Calculated properties

Within r2SCAN+rVV10, Rb3SmTm2Te6 (C2/m) is found to have a mean atomic volume of 36.5 Å^3/atom. tetragonal LaYZn2As2O2 (P4mm, tetragonal) was studied in HSE06 + SOC, where its electrical conductivity per relaxation time σ/τ of the undoped material at 900 K equals 0.00071 ×10¹⁸ per Ω m s. Within r²SCAN, monoclinic YWN3 (P21/m, monoclinic) is found to have a mean on-site force constant Φ_ii of Y of 193 N/m, a mean on-site force constant Φ_ii of W of 650 N/m and a mean on-site force constant Φ_ii of N of 280 N/m. TaCo4Ge5 (P4/mmm) was studied in PET-OMat-S (machine-learned potential), where its formation energy equals -0.01 eV per atom. Fdd2 TiP2S6(110) contacted by Fm-3m TiN(100) was studied in r2SCAN+rVV10 with HSE06 band edges (remark: this method failed a lab check: a barrier's change between two metals on one substrate), where its n-type Schottky barrier equals 0.353 eV and its p-type Schottky barrier equals 1.97 eV. Within SevenNet-l3i5 (machine-learned potential), tetragonal Rh3Ni4 (I4/mmm, tetragonal) is found to have a mean atomic volume of 12.5 Å^3/atom. Within r²SCAN, Pd3Pt4Au2 (P3m1) is found to have an electron occupation of the 4d subshell per palladium atom of 9.3, an occupied Pd 4d band centre relative to E_F of -2.46 eV, an electron occupation of the 5d subshell per platinum atom of 8.9, an occupied Pt 5d band centre relative to E_F of -3.05 eV, an electron occupation of the 5d subshell per gold atom of 9.7 and an occupied Au 5d band centre relative to E_F of -4.15 eV. triclinic C16H12F3NO3 (P-1, triclinic) was studied in r2SCAN+rVV10 shifted to the HSE06 gap, where its threshold energy for direct absorption of 10 per micrometer equals 3.08 eV, its linear absorption coefficient (direct transitions, 589 nm) equals 0.00 per μm and its ideal PCE at 0.5 μm absorber thickness (direct transitions only) equals 4.6 %. Within r²SCAN, Ni2AlSi (P63/mmc) is found to have a formation energy of -0.58 eV per atom. The (02-21) surface of CoCuSb2 (P-3m1) was studied in r²SCAN, where its specific surface energy equals 0.92 J/m2. orthorhombic Sr2Si5N8 (Pmn21, orthorhombic) was studied in r2SCAN+D3, where its formation energy equals -1.46 eV per atom. monoclinic Bi5Ru2O12 (C2/m, monoclinic) was studied in r²SCAN, where its formation energy equals -1.23 eV per atom. Within LAK, orthorhombic In5AlAs4Sb2 (Pmm2, orthorhombic) (remark: doubtful: it includes the strain energy of another functional's geometry) is found to have a formation energy of -0.37 eV per atom. Within PBEsol, orthorhombic Sr4AgAuO6 (Cmcm, orthorhombic) (pressure: 20 GPa) is found to have a hole effective mass (harmonic mean over directions) of 0.602 m_e. β-bismuth tetratitanate was studied in HSE06, where its calculated E_g equals 3.53 eV. Experiment gives Bi2Ti4O11 (monoclinic, C2/c) an optical gap of 3.24 eV (powder, UV-Vis diffuse reflectance). C-type dicerium trioxide was studied in r2SCAN+U, where its nearest-neighbour bond length d(Ce–O) equals 2.38 Å.